First-principles data

- FeAuF6 [R-3, No. 148]: r2SCAN+U single-crystal elastic constant C11 47.7 GPa, single-crystal elastic constant C12 -5.0 GPa, single-crystal elastic constant C13 25.9 GPa, single-crystal elastic constant C33 72.1 GPa, single-crystal elastic constant C44 43.5 GPa, single-crystal elastic constant C14 -21.3 GPa